Compound  Symmetry  Theory  Remark  Net magnetic moment [μB per formula unit]
Ti<sub>3</sub>O  P6/mmm  DFT (PBEsol)  -  0.00
Li<sub>3</sub>UO<sub>4</sub>  I4/mmm  hybrid DFT (HSE06)  other calculations of this phase find no net moment  1.00
Ag<sub>2</sub>HgSiTe<sub>4</sub>  I-4  r2SCAN+rVV10  -  0.00
TiN  -  vdW-DF2  -  0.00
RbBa2PO3NF  P21/c  DFT (r2SCAN)  -  0.00
NbS<sub>2</sub>Br<sub>2</sub>  C2/m  r2SCAN+D4  -  0.00
Pd4GeAs3  Pm  DFT (r2SCAN)  -  0.00
Ag<sub>3</sub>Po<sub>2</sub>  Immm  DFT (r2SCAN)  -  0.00
InNbO4  C2/m  DFT (r2SCAN)  -  0.00
AlS  R3m  DFT (r2SCAN)  -  0.00
CrSb<sub>2</sub>Se<sub>6</sub>  R3  r2SCAN+rVV10  another spin order may be lower  2.18
Mo<sub>2</sub>Co  Fm-3m  DFT-LDA  not the ground state; doubtful  0.27
Sr2MnMgO2Se2  Cm  WC  -  0.00
MgV<sub>2</sub>O<sub>5</sub>  Cmcm  DFT (PBEsol)  other calculations of this phase find no net moment  2.0
LiOH  P4/nmm  r2SCAN+D4  -  0.00
Ni<sub>3</sub>PdAg  C2/c  hybrid DFT (HSE06)  another spin order may be lower  2.99